Calculated properties

Calculations on stibnite-type BiSbSe<sub>3</sub> with r2SCAN+rVV10 yield a unit cell volume (Z = 4) of 565.8 Å³ and a volume per atom of 28.29 Å³.
With r2SCAN+D4, we obtain for F<sub>2</sub>TeTh [No. 129] a unit cell volume (Z = 2) of 182.2 Å³.
With r2SCAN+rVV10, we obtain for Ba3NbAs3O [Pnma] a unit cell volume (32 atoms) of 1013 Å³ and a volume per atom of 31.65 Å³.
With MACE-MPA-0 (machine-learned potential), we obtain for rutile vanadium(IV) oxide [No. 136] a unit cell volume (6 atoms) of 62.05 Å³.
Calculations on B<sub>2</sub>Ga<sub>4</sub>PSb<sub>5</sub> [No. 156] with r2SCAN0 yield a unit cell volume of 278.7 Å³ and a number of formula units Z of 1.
With DFT (r2SCAN), we obtain for Mn4FeCo2 [I4/mmm] a unit cell volume (14 atoms) of 180.2 Å³.
Calculations on KAg3Zn2Cl8 [P21/m] with DFT (r2SCAN) yield a unit cell volume (Z = 2) of 734.7 Å³.
With r2SCAN+D4, we obtain for divanadium pentoxide [No. 84] a unit cell volume (14 atoms) of 157.1 Å³.
Calculations on orthorhombic perovskite rubidium niobate with hybrid DFT (HSE06) yield a unit cell volume (Z = 2) of 138.5 Å³.
Calculations on In<sub>2</sub>LaO<sub>6</sub>Y [No. 123] with DFT (PBEsol) yield a unit cell volume (Z = 1) of 137.5 Å³.
Calculations on Cs<sub>2</sub>O<sub>4</sub>Os [No. 14] with DFT (r2SCAN) yield a unit cell volume (Z = 4) of 649.9 Å³.
With DFT-LDA, we obtain for AlNb [No. 227] a unit cell volume of 255.7 Å³, a number of formula units Z of 8 and a volume per atom of 15.98 Å³.
Calculations on ordered MnSi<sub>1.5</sub>Ge<sub>0.5</sub> [No. 38] with DFT (PBEsol) yield a unit cell volume of 143.7 Å³ and a number of atoms in the cell of 12.
Calculations on CuHfPd [No. 107] with PET-OMat-S (machine-learned potential) yield a unit cell volume (6 atoms) of 96.84 Å³ and a volume per atom of 16.14 Å³.
With DFT (PBEsol), we obtain for GeSi [No. 51] a unit cell volume of 85.76 Å³ and a number of formula units Z of 2.
With WC, we obtain for MgNi3Ag2 [P-3m1] a unit cell volume (Z = 1) of 81.55 Å³.